| formula | space group | system | theory | remark | barrier to splitting gaseous H2 in r2SCAN [eV] |
|---|---|---|---|---|---|
| orthorhombic intermetallic NbNi2Ir | No. 63 | (001) surface | DFT (r2SCAN) | on (001), next to Ir and Nb | 0.01 |